Simulation summary

Formula  Symmetry  System  Functional  Result
ScZrP2  R-3m, No. 166  -1.2% uniaxial strain along [0001]  r2SCAN  volume 18.5 Å³ per atom
Y2NiPt  Pmn2_1, No. 31  -  r2SCAN  EFG Vzz (Ni) 2.94 ×10²¹ V/m²; EFG asymmetry parameter η at the Ni site 0.97; Ni quadrupolar coupling magnitude 11.5 MHz; highest-frequency Ni NQR line 6.59 MHz